First-principles data

| compound | symmetry | theory | remark | energy at which direct absorption first reaches 1 per micrometre [eV] | calculated optical absorption onset relative to Eg [eV] | energy at which direct absorption first reaches 10 per micrometre [eV] | direct absorption coefficient at 589 nm [per μm] | theoretical maximum power conversion efficiency of a 0.5 μm thick solar cell from direct absorption [%] |
|---|---|---|---|---|---|---|---|---|
| CaInVF6 | P312 | r2SCAN+U shifted to the HSE06 gap | - | 4.25 | 1.01 | 6.11 | 0.00 | 0.8 |
| tetragonal Rb3MnF7 | P4/mbm | r2SCAN+U shifted to the HSE06 gap | - | 5.07 | 0.93 | 5.76 | 0.00 | 0.0 |
| C4H4N4O2Zn | P21/c | r2SCAN+rVV10 shifted to the HSE06 gap | - | 6.92 | 0.30 | 7.14 | 0.00 | 0.0 |
| Ca3MgBr8 | R-3m | r2SCAN+rVV10 shifted to the HSE06 gap | - | 5.51 | 0.34 | 6.36 | 0.00 | 0.0 |
| orthorhombic CaZn2(O2)(PO4)2 | Pbcn | r2SCAN shifted to the HSE06 gap | - | 3.45 | 0.02 | 7.81 | 0.00 | 1.2 |
| trigonal RbSrTmBr6 | P-31c | r2SCAN+rVV10 shifted to the HSE06 gap | 4f levels left out | 6.00 | 0.02 | 6.07 | 0.00 | 0.0 |
| orthorhombic B3N3H3Br3 | Pnma | r2SCAN+rVV10 shifted to the HSE06 gap | - | 6.39 | 0.18 | 6.66 | 0.00 | 0.0 |
| monoclinic K2ReBr2Cl4 | C2/m | r2SCAN+rVV10 shifted to the HSE06 gap | - | 3.20 | 0.34 | 3.25 | 0.00 | 1.6 |
| hexagonal Sc3(SeO3)4F | P6_3 | r2SCAN shifted to the HSE06 gap | - | 5.88 | 0.06 | 5.91 | 0.00 | 0.0 |
| hexagonal Tl3Cr2Cl9 | P6_3/mmc | r2SCAN+U+rVV10 shifted to the HSE06 gap | - | 3.67 | 0.09 | 4.54 | 0.00 | 0.7 |
| rhombohedral BaHTe | R3m | r2SCAN+rVV10 shifted to the HSE06 gap | - | 3.13 | 0.33 | 3.26 | 0.00 | 3.0 |
| rhombohedral TlAsS2O8 | R-3 | r2SCAN shifted to the HSE06 gap | - | 5.28 | 0.03 | 5.41 | 0.00 | 0.0 |
| monoclinic BaMgBe2F8 | C2/m | r2SCAN shifted to the HSE06 gap | - | 9.78 | 0.54 | 10.37 | 0.00 | 0.0 |
| monoclinic Cs2TcBr2Cl4 | C2/m | r2SCAN+rVV10 shifted to the HSE06 gap | - | 3.17 | 0.04 | 3.23 | 0.00 | 2.9 |
| monoclinic tungsten(VI) oxide | P2_1/c | r2SCAN shifted to the HSE06 gap | - | 3.54 | 0.61 | 3.84 | 0.00 | 1.9 |
| NiTi2O5 | C2/c | r2SCAN+U shifted to the HSE06 gap | - | 3.90 | 0.16 | 4.21 | 0.00 | 0.1 |
| monoclinic Fr5NpO6 | C2/m | r2SCAN shifted to the HSE06 gap+SOC | - | 3.43 | 0.54 | 4.58 | 0.00 | 2.7 |
| orthorhombic Rb3Pb2Br3Cl4 | Imm2 | r2SCAN+rVV10 shifted to the HSE06 gap | - | 3.08 | 0.00 | 3.55 | 0.00 | 3.7 |
| monoclinic SbAsO4 | P2_1/c | r2SCAN shifted to the HSE06 gap | - | 4.50 | 0.27 | 4.72 | 0.00 | 0.0 |
| tetragonal RbPb2Br5 | I4/mcm | r2SCAN+rVV10 shifted to the HSE06 gap | - | 4.12 | 0.30 | 4.30 | 0.00 | 0.0 |
| ZnVAs2O7 | P21/c | r2SCAN+U shifted to the HSE06 gap | - | 3.68 | 0.09 | 5.15 | 0.00 | 0.6 |
| monoclinic Na2PbHgF8 | P2/m | r2SCAN shifted to the HSE06 gap | - | 4.50 | 0.46 | 4.90 | 0.00 | 0.0 |
| trigonal Cs3Cd2PaO6 | P-3m1 | r2SCAN shifted to the HSE06 gap | - | 3.52 | 0.65 | 3.73 | 0.00 | 1.2 |
| trigonal Fr2PaCl6 | P-3m1 | r2SCAN+rVV10 shifted to the HSE06 gap | - | 4.67 | 1.27 | 6.70 | 0.00 | 0.1 |